DFT results

- orthorhombic Li2NaAsS4 (space group Pmn21): DFT-r2SCAN computed Eg (direct) 2.66 eV
- orthorhombic OsHgY2O8 (space group Cmmm): DFT-HSE06 computed Eg (direct) 1.50 eV, computed band gap including spin-orbit coupling 1.20 eV, computed min. direct gap (incl. SOC) 1.35 eV
- orthorhombic CuYBaSe3 (space group Cmcm): DFT-HSE06 computed Eg (direct) 2.12 eV, ρ_calc 5.61 g/cc, E_hull (compound itself excluded from the hull) -55 meV per atom
- monoclinic AlCeRbS4 (space group P21/m): DFT-HSE06 computed Eg (direct) 1.37 eV, computed band gap including spin-orbit coupling 1.28 eV